formula	space group	theory	result
InVTe3	R-3m	r2SCAN+rVV10	unit cell volume (hexagonal axes) 949.8 Å³; number of atoms in the cell 30; volume per atom 31.66 Å³
InAl3P4	Amm2	DFT (LDA)	unit cell volume 338.0 Å³; number of formula units Z 2
Zn2In3	P6_3/mmc, hexagonal	DFT-r2SCAN	unit cell volume 224.6 Å³; number of atoms in the cell 10
PbO2	C2/m, monoclinic	SevenNet-l3i5 (machine-learned potential)	unit cell volume 274.0 Å³; number of formula units Z 6
NaCuS2	Cmcm, orthorhombic	DFT-r2SCAN	unit cell volume (Z = 4) 374.4 Å³
KMg(CO3)F	P-6, hexagonal	DFT-r2SCAN	unit cell volume (7 atoms) 90.51 Å³
Ti4AlGa	Cmmm, orthorhombic	DFT-r2SCAN	unit cell volume 197.0 Å³; number of formula units Z 2
AlGaTe5	I-4, tetragonal	DFT-r2SCAN	unit cell volume 462.2 Å³; number of atoms in the cell 14
GaP	R-3m, rhombohedral	PET-MAD-S 1.6 (machine-learned potential)	unit cell volume (hexagonal axes) 243.3 Å³; number of atoms in the cell 12; volume per atom 20.28 Å³
AgGa2SbSe2	I-4m2, tetragonal	DFT-PBEsol	unit cell volume (12 atoms) 311.3 Å³; volume per atom 25.94 Å³
BiCuTeBr2	P3m1	HSEsol	unit cell volume (5 atoms) 150.4 Å³; volume per atom 30.09 Å³
InNbF6	R-3, rhombohedral	DFT-r2SCAN	unit cell volume (hexagonal axes, Z = 3) 453.6 Å³
CoCu5	P2/m, monoclinic	DFT-r2SCAN	unit cell volume (Z = 1) 69.04 Å³
KVO2(IO3)2	P21/c	DFT-r2SCAN	unit cell volume 755.0 Å³; number of formula units Z 4
K2LuHfO3N	Pmn2_1, orthorhombic	r2SCAN+rVV10	unit cell volume (16 atoms) 235.2 Å³
B2AsSb	R3m, rhombohedral	PET-OMat-S (machine-learned potential)	unit cell volume (hexagonal axes, Z = 3) 194.6 Å³; volume per atom 16.22 Å³
Ba2SrTe3	P-3m1	DFT-r2SCAN	unit cell volume 251.2 Å³; number of formula units Z 1
ordered Mg0.25Hg0.25Zn0.5Te0.25Se0.75	Cm, monoclinic	DFT-r2SCAN	unit cell volume (16 atoms) 426.1 Å³
Sc2InYN4	R-3m	DFT-PBE	unit cell volume (hexagonal axes) 306.6 Å³; number of formula units Z 3; volume per atom 12.78 Å³
In3AlP4	R3m	PET-OMat-S (machine-learned potential)	unit cell volume (hexagonal axes) 598.5 Å³; number of formula units Z 3
Zr3Zn3Al2	Cmcm	DFT-r2SCAN	unit cell volume (32 atoms) 572.8 Å³
Cu2In4AsPSe4	C222, orthorhombic	DFT-r2SCAN	unit cell volume (24 atoms) 610.5 Å³
GaAl7Sb2As6	Pmm2, orthorhombic	DFT-r2SCAN	unit cell volume 391.6 Å³; number of formula units Z 1
IrAg2Cu2Al5	Cm, monoclinic	DFT-HSE06	unit cell volume 313.0 Å³; number of atoms in the cell 20